Calculated properties

| crystal | symmetry | method | result |
|---|---|---|---|
| HfNiGe | F-43m | rSCAN | unit cell volume (12 atoms) 196.5 Å³ |
| HfNb2CN2 | P3m1 | DFT-PBEsol | volume of the unit cell 65.90 Å³; number of formula units Z 1 |
| Sr2MgAu2 | Immm | DFT (r2SCAN) | conventional cell volume 278.0 Å³; number of formula units Z 2 |
| cubic antiperovskite Sr3PbO | - | DFT (r2SCAN) | cell volume 137.9 Å³; number of atoms in the cell 5; volume per atom 27.58 Å³ |
| In2AlGaTe3Se | Cm | DFT (r2SCAN) | conventional cell volume (16 atoms) 498.8 Å³; volume per atom 31.17 Å³ |
| LaRh2Zn5 | Immm | DFT (r2SCAN) | unit-cell volume (Z = 2) 278.3 Å³ |
| ErCo6Ge6 | P6/mmm | DFT (r2SCAN) | conventional cell volume 171.9 Å³; number of atoms in the cell 13 |
| AgBiSbI | R3m | r2SCAN+D4 | unit cell volume (hexagonal axes) 377.4 Å³; number of atoms in the cell 12; volume per atom 31.45 Å³ |
| LiZn2AlSe4 | I-42m | MACE-MPA-0 (machine-learned potential) | unit cell volume (16 atoms) 376.6 Å³; volume per atom 23.54 Å³ |
| AuAg3In2 | Pm | DFT (LDA) | cell volume 107.1 Å³; number of atoms in the cell 6; volume per atom 17.86 Å³ |
| Ta2OsPtSn2 | I-42d | r2SCAN+rVV10 | unit cell volume 477.1 Å³; number of formula units Z 4 |
| Nb2Co | I4/mcm | PET-OMAD-S (machine-learned potential) | volume of the conventional unit cell (Z = 4) 180.8 Å³ |
| C17H20ClN | P21 | r2SCAN+rVV10 | volume of the unit cell (Z = 2) 730.9 Å³ |
| NaLi3Fe2Ti2(PO4)6 | R3 | r2SCAN+U | conventional cell volume (hexagonal axes) 1347 Å³; number of formula units Z 3 |
| TiCu2Al | P2/m | EAM (force field) | cell volume (Z = 1) 59.27 Å³ |
| Ca2FeGaO6 | P21/c | DFT-PBE | unit cell volume (20 atoms) 216.6 Å³ |
| BaSr2 | Cmcm | DFT (r2SCAN) | volume of the unit cell 716.3 Å³; number of atoms in the cell 12; volume per atom 59.69 Å³ |
| Sc2ZrO | Cmmm | HISS | cell volume (Z = 2) 141.7 Å³ |
| BaYCuTe3 | Cmcm | DFT (r2SCAN) | conventional cell volume (Z = 4) 757.2 Å³ |
| AgAsO2 | C2 | MACE-MPA-0 (machine-learned potential) | volume of the conventional unit cell 291.4 Å³; number of atoms in the cell 16; volume per atom 18.21 Å³ |
| CaGa3Al4 | P4/mmm | hybrid DFT (HSE06) | unit cell volume (8 atoms) 158.6 Å³; volume per atom 19.83 Å³ |
| SnSi2CGe2 | Imm2 | DFT-PBEsol | volume of the conventional unit cell (12 atoms) 228.2 Å³ |
| Li4InH4 | I4/m | PET-OMat-S (machine-learned potential) | volume of the conventional unit cell (18 atoms) 191.5 Å³ |
| Ga2Al2Te3SSe2 | P1 | HISS | volume of the unit cell (10 atoms) 282.2 Å³; volume per atom 28.22 Å³ |
| Ni16O15(OH)2 | P-1 | r2SCAN+U+rVV10 | cell volume (Z = 1) 309.4 Å³ |
| Li2V(AsO4)(CO3) | P21/m | DFT (r2SCAN) | unit-cell volume 278.2 Å³; number of atoms in the cell 24 |
| Mg4Zr4Cu3AgIn4 | P-43m | DFT-PBEsol | volume of the conventional unit cell (16 atoms) 303.0 Å³ |
| ScInZr2O4 | Cmmm | DFT (r2SCAN) | unit cell volume (Z = 2) 211.0 Å³ |
| Pt2Cu | P63/mmc | DFT-PBEsol | conventional cell volume 83.82 Å³; number of atoms in the cell 6 |
| Hg2SiS4 | I-4 | r2SCAN+rVV10 | cell volume 316.8 Å³; number of formula units Z 2 |
| LuAlO3 | R32 | MACE-MPA-0 (machine-learned potential) | volume of the conventional unit cell (hexagonal axes, 30 atoms) 333.7 Å³; volume per atom 11.12 Å³ |
| hcp Ru | - | DFT-PBE | cell volume (2 atoms) 27.56 Å³ |